orthorhombic Rb₂K₂H₃(OH) [Fmm2] / the Bethe-Salpeter equation (on r2SCAN's bands) / S_1 exciton binding energy (BSE) 1.134 eV / energy offset ΔE of the lowest optically bright exciton from the lowest singlet state 0.000 meV / total oscillator strength of the first bright excitonic transition 2.14 per nm³ / polarization-maximized oscillator strength of the lowest bright excitonic transition 6.4 per nm³ / singlet–triplet energy gap ΔE_ST 593.2 meV
monoclinic AlB₃N₄ [Cm] / GGA-PBE / harmonic mean of the directional hole effective masses 0.936 mₑ / mixing energy relative to AlN and BN in the P63mc structure 289.3 meV per atom
L12 scandium trialuminide [Pm-3m] / GGA-PBEsol / min. optical phonon freq. at Γ (imag. as negative) 240.9 1/cm / electron-phonon coupling constant λ 0.193 / average distance an electron travels between collisions at 300 K 22.16 nm
oldhamite (calcium sulfide) / GGA-PBEsol / harmonic mean of the directional hole effective masses 0.469 mₑ
rhombohedral NiCuAl₂ [R3m] / EAM (force field) (remark: doubtful: it relaxed to a cell whose proportions differ from the given one's by over 8%) / cell volume per atom 14.1 Å³ per atom
orthorhombic SnClF (tin(II) chloride fluoride) [Pnma] / r2SCAN meta-GGA / density 4.10 g cm⁻³ / energy relative to the most stable decomposition products -9 meV per atom / cohesion energy 3.61 eV atom⁻¹
KMn2CuP2 [I4/mmm] / r2SCAN meta-GGA / largest atomic magnetic moment 3.86 μ_B / μ_0M 0.00 T / min(E_non-FM) − E_FM -478.9 meV per magnetic atom
monoclinic Ni₃Sb₂Se₂ [C2/m] / r2SCAN meta-GGA / formation energy per atom -0.26 eV atom⁻¹
LaAsS [P21/m] / r2SCAN+D4 / density 5.67 g cm⁻³ / energy relative to the most stable decomposition products -99 meV per atom
orthorhombic CsSnSb [Imm2] / HSE06 hybrid DFT / calculated minimum direct band gap 1.27 eV
zinc-blende Si₀.₅Ge₀.₅ [F-43m], at 1 GPa / GFN1-xTB (tight binding) / electron effective mass m* 0.30 mₑ
RbCd4S4Cl [P3m1] / HSE06 hybrid DFT / calculated minimum direct band gap 2.36 eV